DFT results

Crystal & Symmetry & Theory & Result \\
\hline
GaTaO4 & C2/m & r²SCAN & C44 58.8 GPa; C55 52.6 GPa; C66 47.8 GPa; C15 9.5 GPa; C25 -9.8 GPa; C35 -6.8 GPa \\
Ca3AlAs3 & Pnma & r²SCAN & C11 80.0 GPa; C12 34.1 GPa; C13 28.0 GPa; C22 114 GPa; C23 28.1 GPa; C33 82.8 GPa \\
Zr$_{2}$Ti$_{2}$Co$_{2}$In$_{5}$ & P2/m & r²SCAN & C11 180 GPa; C12 54.6 GPa; C13 60.0 GPa; C22 176 GPa; C23 62.4 GPa; C33 191 GPa \\
SrCrSeO$_{6}$ & C2 & r2SCAN and HSE06 & C46 -25.3 GPa \\
Mn$_{2}$CrTaO$_{6}$ & R3 & r2SCAN+U & C11 343 GPa; C12 156 GPa; C13 139 GPa; C33 263 GPa; C44 101 GPa; C14 -12.8 GPa \\
Sr$_{6}$CdHf(BO$_{3}$)$_{6}$ & R$\bar{3}$ & r²SCAN & C15 10.9 GPa \\
RbMn(CN)$_{3}$ & P2$_{1}$/c & r²SCAN & C11 38.0 GPa; C12 28.4 GPa; C13 11.5 GPa; C22 44.7 GPa; C23 11.4 GPa; C33 61.3 GPa \\
Y$_{3}$Au$_{4}$Al$_{2}$ & C2/m & r²SCAN & C46 -12.0 GPa \\
Hg$_{2}$P$_{3}$Br & Pbcn & r²SCAN & C44 19.2 GPa; C55 35.7 GPa; C66 25.8 GPa \\
VZnAl$_{2}$ & P4/mmm & r²SCAN & C11 212 GPa; C12 69.5 GPa; C13 58.6 GPa; C33 187 GPa; C44 96.0 GPa; C66 99.8 GPa \\
CaLaSi$_{3}$ & Cmcm & r²SCAN & C44 41.3 GPa; C55 67.0 GPa; C66 48.5 GPa \\
Gd(NO3)(OH)2 & P21 & r2SCAN+rVV10 & C11 91.3 GPa; C12 48.6 GPa; C13 22.2 GPa; C22 129 GPa; C23 43.0 GPa; C33 110 GPa \\